Simulation summary

Crystal & Space group & Case & Theory & Remark & Result \\
\hline
InYGe₂ & P4/mmm & - & DFT-r2SCAN & - & ω_p 7.82 eV; square root of the mean-square Fermi velocity 10.8 ×10⁵ m/s; product of electrical resistivity ρ and carrier mean free path λ 9.30 ×10⁻¹⁶ Ω m²; lowest plasma frequency ω_p 7.27 eV; largest principal value of ω_p 8.08 eV; ρλ along the most favorable axis 8.66 ×10⁻¹⁶ Ω m² \\
Mg₃Fe₃P₄O₁₆ & P1 & - & r²SCAN+U & - & Weiss constant θ -2.1 K \\
K₂PdF₆ (potassium hexafluoropalladate(IV)) & P3̄m1 & holes & HSE06 + spin-orbit coupling & The holes are so heavy that they may hop rather than move in bands, which the calculation assumes & peak thermoelectric power factor per relaxation time at 300 K 11 ×10¹⁰ W/(m K² s); peak thermoelectric power factor per relaxation time at 600 K 9.6 ×10¹⁰ W/(m K² s); peak thermoelectric power factor per relaxation time at 900 K 8.9 ×10¹⁰ W/(m K² s) \\
Zn₂Ge₂AsP₃ & C2 & - & r²SCANh, of the electrons alone, at long wavelengths & - & birefringence magnitude 0.042; real part of the refractive index 3.200 \\
TlAl7Cr7SnSb8O48 & C2 & - & r²SCAN+U & the magnetic order is undecided & largest site-resolved magnetic moment 1.76 Bohr magnetons \\
Ruddlesden–Popper TiNdNaO₄ & P4/nmm & Co_Ti center, in the growth regime where the defect forms most readily & r²SCAN with HSE06 band edges & further charges may be stable; The perfect crystal gains by a distortion that a defect or a carrier set off in another calculation, so it is probably unstable at 0 K, and these numbers are for the undistorted form & charge-state +2 formation energy (E_F at the VB maximum) -0.47 eV; charge-state 0 formation energy (E_F at the VB maximum) 0.98 eV; charge-state -1 formation energy (E_F at the VB maximum) 2.79 eV; charge-state -2 formation energy (E_F at the VB maximum) 6.44 eV \\
PuCm₆O₁₂ & R3̄ & - & r²SCAN+U & - & M_tot 44 μB per formula unit; saturation magnetisation μ_0M_s 1.78 T; spin polarisation at the Fermi level 100 % \\
PdN₂O₂ & R3̄m & - & r²SCAN+rVV10 & - & electron band mass 2.80 m₀ \\
VTiO₄ & I4₁md & - & DFT-HSE06 & - & calculated E_g^dir 2.23 eV \\
non-crystalline 68.4SiO₂-23Al₂O₃-8.6B₂O₃ (mol%) & - & - & r²SCAN+rVV10 & a learned potential made the glass & density (d) 2.362 g/cc; Young's modulus 75.648 GPa; mean coordination of the cations 3.968; mean bond length 1.654 angstrom; ΔE_f -2.952 eV per atom \\
AlGd(100) surface & Cmcm & Gd-terminated, with 2 Al beneath & DFT-r2SCAN & - & change in distance of the outermost Gd atoms from the slab midplane on relaxation -0.05 angstrom \\
Al3GaP4S12Se4 & P1 & +1% biaxial strain in the (001) plane, other dimensions held & DFT-r2SCAN & - & average nearest-neighbor distance 2.118 angstrom; min. Al–1NN distance 2.276 angstrom; longest Al bond length in the first coordination shell 2.401 angstrom \\
URb₃I₂Br₆ & C2/m & - & DFT-HSE06 & - & calculated E_g^dir 1.52 eV \\
Sr₄P₂Se & Fd3̄m & temperature: 600 K & r²SCAN+rVV10 & - & lattice contribution to the thermal conductivity 1.7 W/mK; lattice thermal conductivity without isotope scattering 1.7 W/mK; κ_L at 100 nm grain size 1.3 W/mK; phonon thermal diffusivity 1.5 mm²/s; volumetric heat capacity at constant volume 1.11 MJ/(m³ K); heat-capacity-weighted anharmonic phonon linewidth as a percentage of frequency 3.0 \\
BiTh & Pm3̄m & - & DFT-r2SCAN & - & net magnetic moment μ 0.39 μB per atom \\
Sc₈Te₃Se & Amm2 & - & DFT-PBEsol & - & mean atomic volume 21.1 Å^3/atom \\
Cu₄Ni₂Sr & I4/mmm & - & DFT-r2SCAN & - & electric field gradient V_zz at Sr -1.06 ×10²¹ V/m²; (V_xx − V_yy)/V_zz at the Sr site 0.00; modulus of the strontium nuclear quadrupole coupling e²Qq/h 7.85 MHz; highest Sr NQR frequency 1.31 MHz; electric field gradient V_zz at Ni 0.01 ×10²¹ V/m²; electric field gradient V_zz at Cu 4.81 ×10²¹ V/m² \\
Rh₃Sb & P6₃/mmc & - & DFT-r2SCAN & - & Rh-4d N(E_F) per eV per Rh atom 0.84; Sb-5s N(E_F) per eV per Sb atom 0.032; Sb-5p N(E_F) per eV per Sb atom 0.15 \\
Tl3BiCl6 & P42/m & - & r²SCAN+rVV10 & - & effective mass of holes in the a–b plane 0.79 m₀; m*_h,∥c 2.0 m₀ \\
Pd₂MgLaSi₂ & P3̄m1 & - & DFT-r2SCAN & - & lanthanum 5d occupation number per atom 2.2; band center ε_5d − E_F of occupied La states -2.19 eV; lanthanum 4f occupation number per atom 0.1; band center ε_4f − E_F of occupied La states -1.67 eV; palladium 4d occupation number per atom 9.3; band center ε_4d − E_F of occupied Pd states -3.81 eV \\
NiSnSb & R-3m & (0001) surface, 21.1 Å film & DFT-HSE06 & doubtful: it includes the strain energy of another functional's geometry & specific surface energy 0.42 J m-2 \\
InAs₃ & R3̄m & - & DFT-r2SCAN & - & electric field gradient V_zz at In 5.37 ×10²¹ V/m²; (V_xx − V_yy)/V_zz at the In site 0.00; modulus of the indium nuclear quadrupole coupling e²Qq/h 100 MHz; highest In NQR frequency 16.7 MHz; electric field gradient V_zz at As -11.8 ×10²¹ V/m²; (V_xx − V_yy)/V_zz at the As site 0.65 \\
Pt₂V₂Se₇Te & P3m1 & AFM stacking of FM (101̄0) layers & vdW-DF2 & - & DOS near E_F (about ±0.4 eV) 0.535 states/eV per atom; maximum local spin moment 1.348 Bohr magnetons \\
PbAs2O6 & P-31m & interstitial O, in the growth that favours it most & r²SCAN with HSE06 band edges & - & charge-state +3 formation energy (E_F at the VB maximum) 3.18 eV; charge-state +2 formation energy (E_F at the VB maximum) 2.85 eV; charge-state +1 formation energy (E_F at the VB maximum) 2.34 eV; charge-state 0 formation energy (E_F at the VB maximum) 2.78 eV; charge-state -1 formation energy (E_F at the VB maximum) 5.00 eV; charge-state -2 formation energy (E_F at the VB maximum) 7.30 eV \\
Hf₀.₇₄₁Sn₀.₂₅₉Se₂ & P3̄m1 & random-alloy phase & r²SCAN+rVV10 & - & E_form -1.23 eV per atom \\
Al₂ZnIr₂NiHf₃ & Amm2 & - & DFT-r2SCAN & - & elastic modulus c11 176 GPa; elastic modulus c12 159 GPa; elastic modulus c13 157 GPa; elastic modulus c22 261 GPa; elastic modulus c23 114 GPa; elastic modulus c33 264 GPa \\
amorphous Ta71Ti23Ba6 oxide & - & - & r²SCAN+rVV10 & a learned potential made the glass; this method failed its lab check; its conductivities tend to be low & Allen–Feldman thermal conductivity κ_AF at T = 600 K 0.798 W/mK \\
Ca₄Zr₄Ge₇RuO₂₈ & P1 & - & DFT-r2SCAN & - & E_form -2.59 eV per atom \\
LaCuAl & Pnma & - & DFT-r2SCAN & - & imaginary dielectric function ε_2 (interband only) at 3 eV 11; imaginary dielectric function ε_2 (interband only) at 5 eV 7.2 \\
non-crystalline In₁₀Sb₈Te₈₂ & - & - & r²SCAN+rVV10 & - & density (d) 5.778 g/cc; mean number of nearest neighbours 2.710; mean bond length 2.880 angstrom; ΔE_f -0.013 eV per atom \\
Ba₂TmCu₃O₇ (TmBCO) & Pmmm & - & DFT-r2SCAN & - & barium 5p occupation number per atom 5.9; band center ε_5p − E_F of occupied Ba states -10.91 eV; thulium 5d occupation number per atom 1.2; band center ε_5d − E_F of occupied Tm states -3.85 eV; copper 3d occupation number per atom 9.2; band center ε_3d − E_F of occupied Cu states -2.82 eV \\
Ca₃PCl₃ perovskite & - & - & r²SCAN+rVV10 shifted to the HSE06 gap & - & direct absorption onset at α = 10 μm⁻¹ 3.11 eV; direct absorption coefficient at 589 nm 0.00 per μm; ideal solar cell efficiency for a 0.5 μm thick absorber with direct absorption only 7.8 % \\